First-principles data

Zn3Pb2SiP6 [C2] by DFT-r2SCAN -> calculated density 5.173 g cm⁻³, mean nearest-neighbor separation 2.358 Å, unit-cell edge length a 12.46 Å, lattice parameter b 5.632 Å, cell parameter along the c axis 7.923 Å, ∠(a, c) of the conventional cell 107.8 degrees
Cd7S4Te2Se [#44] by DFT-HSE06 -> calculated density 5.197 g cm⁻³, mean nearest-neighbor separation 2.601 Å, unit-cell edge length a 4.324 Å, lattice parameter b 30.27 Å, cell parameter along the c axis 6.099 Å, Se–neighbour distance averaged over the 4 closest atoms 2.653 Å
a-B2O3-CaO (48.1 mol% B2O3, balance CaO) by r2SCAN+rVV10 (remark: a learned potential made the glass) -> mass density (ρ) 2.591 g cm⁻³, Young's modulus 61.252 GPa, mean cationic coordination number ⟨CN⟩ 4.395, bond length averaged over all bonds 1.937 Å, per-atom formation energy -2.875 eV atom⁻¹
K2Ba2SCl4 [I4/mmm] by DFT-r2SCAN -> calculated density 3.06 g cm⁻³, energy above the convex hull of competing phases 175 meV per atom, cohesive energy 3.89 eV atom⁻¹
Mn3CoP3 [#12] by r2SCAN+rVV10 -> calculated density 5.78 g cm⁻³, energy above the convex hull of competing phases 93 meV per atom, cohesive energy 4.25 eV atom⁻¹, DOS(EF) 0.39 per eV per atom
a-Zn0.59In0.41O1.205 by r2SCAN+rVV10 (remark: a learned potential made the glass) -> mass density (ρ) 6.164 g cm⁻³, Young's modulus 99.579 GPa, mean cationic coordination number ⟨CN⟩ 4.701, bond length averaged over all bonds 2.064 Å, per-atom formation energy -1.635 eV atom⁻¹
V2RuPt [#47], superlattice with 4/4 periodicity by DFT-r2SCAN -> calculated density 11.98 g cm⁻³, mean nearest-neighbor separation 2.653 Å, unit-cell edge length a 2.721 Å, lattice parameter b 3.724 Å, cell parameter along the c axis 21.78 Å, Pt–neighbour distance averaged over the 12 closest atoms 2.706 Å
zinc orthotitanate [#122] by r2SCAN+rVV10 -> calculated density 4.63 g cm⁻³, energy above the convex hull of competing phases 67 meV per atom, cohesive energy 5.14 eV atom⁻¹; vs experimental value: Zn2TiO4 (spinel, Fd-3m): density = 5.12 g/cm³
barium hexafluoroplumbate [#148] by DFT-r2SCAN -> calculated density 6.32 g cm⁻³, energy above the convex hull of competing phases -29 meV per atom, cohesive energy 4.23 eV atom⁻¹
Ti15S16 [Cm] by DFT-PBEsol -> calculated density 4.46 g cm⁻³, energy above the convex hull of competing phases 35 meV per atom, DOS(EF) 0.31 per eV per atom
Cs2TlBiCl6 [Fm-3m] by DFT-r2SCAN -> calculated density 3.978 g cm⁻³, mean nearest-neighbor separation 3.000 Å, unit-cell edge length a 11.42 Å, average distance from the Bi site to its 6 nearest neighbors 2.701 Å
a-Ag9Sb22Te69 by r2SCAN+rVV10 (remark: a learned potential made the glass) -> mass density (ρ) 6.114 g cm⁻³, Young's modulus 21.771 GPa, mean coordination number 2.987, bond length averaged over all bonds 2.885 Å, per-atom formation energy 0.037 eV atom⁻¹
NdCo4B4 [#86] by DFT-r2SCAN -> calculated density 7.54 g cm⁻³
AgGa3AsPSe2 [#1] by DFT-HSE06 -> calculated density 5.179 g cm⁻³, mean nearest-neighbor separation 2.435 Å, unit-cell edge length a 5.582 Å, lattice parameter b 8.837 Å, cell parameter along the c axis 11.94 Å
W2Co3Be [P63/mmc] by DFT-r2SCAN -> calculated density 12.96 g cm⁻³, energy above the convex hull of competing phases 78 meV per atom, cohesive energy 5.65 eV atom⁻¹, DOS(EF) 0.95 per eV per atom
SnGeSi [Cm] by DFT-r2SCAN -> calculated density 4.765 g cm⁻³, mean nearest-neighbor separation 2.475 Å, Ge–neighbour distance averaged over the 4 closest atoms 2.570 Å, Sn–neighbour distance averaged over the 4 closest atoms 2.621 Å
Ta3VC4 [#221] by DFT-PBEsol -> calculated density 12.68 g cm⁻³, energy above the convex hull of competing phases 51 meV per atom, DOS(EF) 0.42 per eV per atom
Rb2FeSi3O9 [#2] by r2SCAN+U -> calculated density 3.74 g cm⁻³, energy above the convex hull of competing phases 48 meV per atom
SrLa2CoO6 [#10] by r2SCAN+U -> calculated density 5.73 g cm⁻³, energy above the convex hull of competing phases 78 meV per atom
Ti3Sn11O7 [#1] by DFT-r2SCAN -> calculated density 5.28 g cm⁻³, energy above the convex hull of competing phases 70 meV per atom, cohesive energy 4.81 eV atom⁻¹, DOS(EF) 0.00 per eV per atom
scandium monotelluride [#194] by DFT-r2SCAN -> calculated density 5.64 g cm⁻³, energy above the convex hull of competing phases 19 meV per atom, cohesive energy 4.47 eV atom⁻¹, DOS(EF) 0.58 per eV per atom; vs experimental value: ScTe (hexagonal, P63/mmc): density = 5.65 g/cm³ (298 K)
CaMn2F10 [#5] by r2SCAN+U -> calculated density 3.01 g cm⁻³
Ti3SiO [#63] by DFT-r2SCAN -> calculated density 4.81 g cm⁻³, energy above the convex hull of competing phases -15 meV per atom, cohesive energy 5.90 eV atom⁻¹, DOS(EF) 0.38 per eV per atom
HfFeGe [#189] by DFT-r2SCAN -> calculated density 10.91 g cm⁻³, energy above the convex hull of competing phases 21 meV per atom, cohesive energy 5.51 eV atom⁻¹